compound; space group; theory; result
cubic Ti2IrPd; Fm-3m; DFT (r2SCAN); "hull distance 58 meV per atom; crystal binding energy relative to isolated atoms 5.87 eV per atom; D(EF) 0.88 per eV per atom; unrenormalised electronic heat capacity coefficient 8.28 mJ/(mol K²); crystal density 10.74 g/cm^3; heat of formation with spin-orbit effects included -0.719 eV per atom"
monoclinic Mn3O2F4; P21/c; r2SCAN+U; "hull distance 34 meV per atom; D(EF) 0.05 per eV per atom; unrenormalised electronic heat capacity coefficient 0.99 mJ/(mol K²); crystal density 4.36 g/cm^3"
orthorhombic NbV5Mo6; Immm; DFT (r2SCAN); "hull distance 19 meV per atom; crystal binding energy relative to isolated atoms 5.41 eV per atom; D(EF) 0.62 per eV per atom; unrenormalised electronic heat capacity coefficient 17.6 mJ/(mol K²); crystal density 8.70 g/cm^3"
Sc4NiGa12; Im-3m; DFT (r2SCAN); "hull distance 10 meV per atom; crystal binding energy relative to isolated atoms 3.75 eV per atom; D(EF) 0.23 per eV per atom; unrenormalised electronic heat capacity coefficient 9.4 mJ/(mol K²); crystal density 6.35 g/cm^3"
tetragonal Pt4Cu2In2B; I4/mmm; DFT (r2SCAN); "hull distance 58 meV per atom; crystal binding energy relative to isolated atoms 4.97 eV per atom; D(EF) 0.40 per eV per atom; unrenormalised electronic heat capacity coefficient 8.37 mJ/(mol K²); crystal density 14.31 g/cm^3; heat of formation with spin-orbit effects included -0.335 eV per atom"
rhombohedral Ti5P2Te4; R-3m; r2SCAN+rVV10; "hull distance 29 meV per atom; crystal binding energy relative to isolated atoms 4.81 eV per atom; D(EF) 0.34 per eV per atom; unrenormalised electronic heat capacity coefficient 8.9 mJ/(mol K²); crystal density 5.99 g/cm^3; heat of formation with spin-orbit effects included -1.017 eV per atom"
rhombohedral LaIrP2; R-3m; DFT (r2SCAN); "hull distance 78 meV per atom; crystal binding energy relative to isolated atoms 5.67 eV per atom; D(EF) 0.007 per eV per atom; unrenormalised electronic heat capacity coefficient 0.064 mJ/(mol K²); crystal density 8.72 g/cm^3; heat of formation with spin-orbit effects included -1.210 eV per atom"
orthorhombic BaSr2Ga4; Immm; DFT (r2SCAN); "hull distance 31 meV per atom; crystal binding energy relative to isolated atoms 2.94 eV per atom; D(EF) 0.75 per eV per atom; unrenormalised electronic heat capacity coefficient 12.39 mJ/(mol K²); crystal density 4.63 g/cm^3"
IrCuZn3; C2/m; DFT (r2SCAN); "hull distance 69 meV per atom; crystal binding energy relative to isolated atoms 3.26 eV per atom; D(EF) 0.22 per eV per atom; unrenormalised electronic heat capacity coefficient 2.65 mJ/(mol K²); crystal density 11.28 g/cm^3; heat of formation with spin-orbit effects included -0.163 eV per atom"
La3Al11; Immm; DFT (r2SCAN); "hull distance 0.0 meV per atom; crystal binding energy relative to isolated atoms 4.08 eV per atom; D(EF) 0.25 per eV per atom; unrenormalised electronic heat capacity coefficient 8.4 mJ/(mol K²); crystal density 4.03 g/cm^3"
tetragonal BaAg2Au2; I4/mmm; DFT (r2SCAN); "hull distance 70 meV per atom; crystal binding energy relative to isolated atoms 3.34 eV per atom; D(EF) 0.34 per eV per atom; unrenormalised electronic heat capacity coefficient 4.00 mJ/(mol K²); crystal density 10.24 g/cm^3; heat of formation with spin-orbit effects included -0.417 eV per atom"
orthorhombic Ti6RhC4; Cmcm; DFT (r2SCAN); "hull distance 39 meV per atom; crystal binding energy relative to isolated atoms 6.72 eV per atom; D(EF) 0.31 per eV per atom; unrenormalised electronic heat capacity coefficient 8.0 mJ/(mol K²); crystal density 5.58 g/cm^3"